At the r²SCAN with HSE06's shift level, amorphous Al₀.₆₉Zr₀.₁₇Mg₀.₁₄O₁.₅₁ (remark: a learned potential made the glass) shows a calculated optical band gap (Tauc) of 5.715 eV and a refractive index (633 nm) of 1.780. At the r²SCAN+rVV10 level, NaPbNpBr₆ (P3̄1c, #163) shows a size of the spin moment per neptunium atom with spin-orbit interaction included of 3.63 Bohr magnetons and a net spin magnetisation including spin-orbit coupling of 3.88 μB per formula unit.